Calculated properties

Within DFT (PBEsol), K2LuGaO4 (P2/m, #10) is found to have a unit cell volume (8 atoms) of 108.7 Å³.